Computed values

According to r2SCAN+rVV10, Ba2InCmTe5 in Cmc21 has a volume of the unit cell (36 atoms) of 1318 Å³. At the r2SCAN level, perovskite CdVO3 in Pnma shows a unit cell volume of 211.2 Å³ and a number of atoms in the cell of 20. According to PET-MAD-S 1.6 (machine-learned potential), AgAlTeSe in Pm has a volume of the unit cell of 223.0 Å³ and a number of atoms in the cell of 8. At the MACE-MPA-0+D3(BJ) (machine-learned potential) level, HfSn2S6 in P-31m shows a unit cell volume of 200.6 Å³, a number of atoms in the cell of 9 and a volume per atom of 22.29 Å³. According to EAM (force field), Co3Ag3Al2 in Fmmm has a unit cell volume of 474.7 Å³ and a number of atoms in the cell of 32. At the r2SCAN level, ZrW15C16 in Fmm2 shows a unit-cell volume (128 atoms) of 1353 Å³. According to PBEsol, TaNiSi in F-43m has a unit-cell volume (12 atoms) of 176.7 Å³. According to r2SCAN+U, NiCoV2O7 in Cc has a cell volume V (44 atoms) of 588.3 Å³. At the SevenNet-0 (machine-learned potential) level, CuAuMg6Zn4 in Imm2 shows a cell volume of 423.3 Å³ and a number of atoms in the cell of 24. According to r2SCAN, SrMgSi in Pnma has a conventional cell volume of 303.4 Å³ and a number of atoms in the cell of 12. At the PET-MAD-S 1.6 (machine-learned potential) level, InAl3BSb5 in R3m shows a unit cell volume (hexagonal axes, Z = 3) of 846.8 Å³ and a volume per atom of 28.23 Å³. At the r2SCAN level, Rb3TaO8 in I-42m shows a cell volume (Z = 2) of 401.3 Å³ and a volume per atom of 16.72 Å³.